First-principles data

| compound | space group | case | method | remark | result |
|---|---|---|---|---|---|
| Ca₃In₂Sn | Cmmm, #65 | - | r2SCAN+rVV10 | - | atomic volume 27.8 Å³/atom |
| Cu₃S₃SeV | R3m, #160 | calculated at 600 K | r2SCAN meta-GGA | - | phonon frequency at 50% of cumulative κ_lat (grain size 100 nm) 51 cm⁻¹; phonon frequency at 90% of cumulative κ_lat (grain size 100 nm) 75 cm⁻¹ |
| BiO₄Ta | Pnna, #52 | - | r2SCAN meta-GGA | - | specific heat capacity at 300 K 0.260 kJ/(kg K) |
| Mg₂N₉Zr₆ | C2/m, #12 | - | r2SCAN meta-GGA | - | computed energy band gap 0.00 eV |
| HfNi₉Ti₈ | P31m, #157 | - | MACE-MPA-0 (machine-learned potential) | - | C44 20.19 GPa; maximum phonon frequency at Γ (simulation cell) 246.3 cm⁻¹; NiTi–NiHf mixing energy (P31m endmembers as reference) 11.08 meV/atom; Poisson's ratio (Voigt–Reuss–Hill average) 0.415; polycrystalline longitudinal elastic wave velocity v_l 4.815 km/s; transverse elastic wave velocity in the polycrystal 1.832 km/s |
| CHf₂N₂Zr | P3m1, #156 | - | SCAN+rVV10 | - | atomic volume 11.9 Å³/atom |
| Ga₂LaRu | Pnma, #62 | - | r2SCAN meta-GGA | metallic, and in good metals electrons carry most of the heat | bulk/shear modulus ratio 2.55; compressional wave velocity 4.47 km/s; shear-wave speed c_s 2.27 km/s; average speed of sound 2.54 km/s; Debye temperature θ_D 279 K; minimum lattice thermal conductivity 0.68 W m⁻¹ K⁻¹ |
| Cs2TlAlF6 | Fm-3m | - | r2SCAN meta-GGA | - | shear modulus G 17.5 GPa; elastic modulus 46.2 GPa; Poisson's ratio σ 0.32; ρ 5.49 g/cm^3; bulk modulus 43.2 GPa; universal anisotropy index A^U 0.37 |
| Ga₅Sr | I4/mmm, #139 | - | r2SCAN meta-GGA | - | plasma energy ħω_p 4.99 eV; Fermi velocity v_F (rms) 9.20 ×10⁵ m/s; ρλ 19.7 ×10⁻¹⁶ Ω m²; lowest Drude plasma frequency 1.49 eV; Drude plasma energy (maximum over directions) 6.02 eV; ρλ product along the best axis 13.9 ×10⁻¹⁶ Ω m² |
| AlCu₂InS₄ | I4̄2m, #121 | Zn_Cu, sublattice concentration 1/8 | HSE06 hybrid DFT | - | computed largest gap near E_F 1.527 eV; computed HOMO-LUMO energy gap ΔE_HL 0.000 eV |
| MnS₄ScZn | Imma, #74 | - | r2SCAN meta-GGA | - | logarithmic derivative of the magnetic moment with respect to volume 0.38; bulk modulus 81.5 GPa |
| CCo₃In | Pm3̄m, #221 | - | r2SCAN meta-GGA | - | E_f 0.10 eV per atom |
| Bi₂S₂Se | R3̄m, #166 | hole-type charge carriers | r2SCAN + SOC | The undoped crystal's own electrons and holes change the coefficient by 10 μV/K or more up to 10¹⁹ per cm³ at 600 K and up to 10²⁰ at 900 K, and the second set's often at heavier doping and lower temperature too. Those values, of which some even have their sign reversed, hang on the gap, and on giving electrons and holes the same relaxation time. r2SCAN usually makes a gap too narrow. HSE06 gives these bands a gap of 0.62 eV | thermopower S with 1e+20 carriers/cm³ at 900 K 358 uV/K; thermopower S with 1e+21 carriers/cm³ at 900 K 192 uV/K |
| IrMnNiV | Pmmm, #47 | +2% strain along [100], no Poisson relaxation | MACE-MPA-0 (machine-learned potential) | - | lowest Γ-point phonon frequency excluding acoustic modes (imaginary reported as negative) 141.9 cm⁻¹ |
| La₂MnO₆V | P2₁/c, #14 | - | r2SCAN+U and HSE06 | - | wavenumber ν̃ of the most intense IR line 365 cm⁻¹; I_IR of the strongest band 1311 km/mol; total integrated IR intensity 12492 km/mol; maximum polar-mode LO frequency ω_LO 673 cm⁻¹ |
| GaPt₂SrZn | I4̄m2, #119 | - | r2SCAN meta-GGA | - | plasma energy ħω_p 5.52 eV; Fermi velocity v_F (rms) 7.57 ×10⁵ m/s; ρλ 13.1 ×10⁻¹⁶ Ω m²; lowest Drude plasma frequency 5.11 eV; Drude plasma energy (maximum over directions) 5.71 eV; ρλ product along the best axis 12.1 ×10⁻¹⁶ Ω m² |
| Ag₃Pd₄ | I4/mmm, #139 | - | r2SCAN meta-GGA | - | computed energy band gap 0.00 eV |
| amorphous antimony-tellurium (21 at.% Sb and 79 at.% Te) | - | - | r2SCAN+D3 | a learned potential made the glass | formation energy 0.043 eV per atom |
| RhRuTi₂ | Fm3̄m, #225 | - | RPA@r2SCAN | - | E_f -0.72 eV per atom |
| film of SmRh(110) (Pm3̄m) on BAs(110) (F4̄3m) | - | - | r2SCAN+rVV10 | this method failed a lab check: work of separation | ideal work of separation 2.37 J m-2 |
| LiAgCu2Cl4 | I-42m | - | r2SCAN shifted to the HSE06 gap | - | static refractive index n(0) 1.85; ε_∞ 3.41; refractive index at 589 nm 1.90; birefringence in the long-wavelength limit 0.027; birefringence at 589 nm 0.033; Abbe's number 19 |
| Ag₂Ga₂SSe₃ | C2, #5 | Va_Ga | r2SCAN with HSE06 band edges | - | (2+/1+) thermodynamic transition level above the valence band edge 0.03 eV; (2+/1+) thermodynamic transition level below the conduction band edge 1.62 eV; (1+/0) thermodynamic transition level above the valence band edge 0.13 eV; (1+/0) thermodynamic transition level below the conduction band edge 1.51 eV; (0/1-) thermodynamic transition level above the valence band edge 0.74 eV; (0/1-) thermodynamic transition level below the conduction band edge 0.91 eV |
| As₂O₆Tl | P3̄1m, #162 | electron carriers | HSE06 + SOC | - | maximum PF/τ at 300 K 2.2 ×10¹⁰ W/(m K² s); maximum PF/τ at 600 K 5.8 ×10¹⁰ W/(m K² s); maximum PF/τ at 900 K 9.8 ×10¹⁰ W/(m K² s) |
| film of AgTcO₄(112) (I4₁/a) on Ta₂O₅(111) (C2/c) | - | - | r2SCAN+rVV10 | - | ideal work of separation 0.95 J m-2; minimum interfacial distance 2.22 Å; interfacial dipole energy -0.43 eV |